hexagonal Ba1 Ga1 Gd1 O7 Zn3 (space group P6₃mc) was studied in r²SCAN, where its mean atomic volume equals 14 Å3/atom.
Within SCAN, tetragonal Rh1 Ta1 (space group P4/nmm) is found to have a mean atomic volume of 16 Å3/atom.
orthorhombic Bi2 Cs2 In1 Li1 (space group Ibam) was studied in r2SCAN+rVV10, where its mean atomic volume equals 38 Å3/atom.
Within HSE, rhombohedral Ag3 S1 Se3 Ta1 (space group R3m) is found to have a mean atomic volume of 31 Å3/atom.
Within HSE, Ba3La6CoCu2 (space group P-31m) is found to have a mean atomic volume of 40 Å3/atom.
Within r²SCAN, orthorhombic Rh3 Ru1 V4 (space group Pmc2₁) is found to have a mean atomic volume of 14 Å3/atom.
Within r²SCAN, Co4Ni7Pt (space group P-1) is found to have a mean atomic volume of 11 Å3/atom.
HgGeBi2 (space group I-42d) (-1.6% uniaxial strain along [110]) was studied in GGA-PBEsol, where its mean atomic volume equals 34 Å3/atom.